DFT results

When SnAu2Y (Fm-3m) is calculated with DFT-PBE, the unit cell volume (Z = 4) is 351.0 Å³ and the volume per atom is 21.94 Å³. We ran BEEF-vdW on aluminum orthotantalate (AlTaO4) (C2/m) and found that its unit cell volume is 291.2 Å³ and its number of atoms in the cell is 24.